Simulation summary

* Ba3Pd2Sn4 (space group C2/m): r²SCAN reflectance at 450 nm 37 %, reflectance at 550 nm 40 %, reflectance at 633 nm 47 %, reflectance at 650 nm 47 %